DFT results

1. YIrF6 (yttrium iridium fluoride) [R-3], F-site vacancy (V_F), Δμ at the growth limit of lowest defect ΔHf: r²SCAN with HSE06 band edges formation energy with Fermi level at valence band top (charge +1) 1.90 eV, formation energy with Fermi level at valence band top (charge 0) 2.87 eV, formation energy with Fermi level at valence band top (charge -1) 5.15 eV